Simulation summary

BaIn₃Sb (I4mm, tetragonal) | HSE06 | volume of the conventional unit cell (10 atoms) 321.6 Å³
In₂Ga₄TeS₃Se₂ (Cm, monoclinic) | PET-OMAD-S+D3(BJ) (machine-learned potential) | unit-cell volume 567.0 Å³ | number of atoms in the cell 24
CsAu₃Se₂ (P3̄m1, trigonal) | r²SCAN | conventional cell volume 189.1 Å³ | number of atoms in the cell 6
La2NiFeO6 (C2/m) | r2SCAN+U | volume of the unit cell 235.8 Å³ | number of formula units Z 2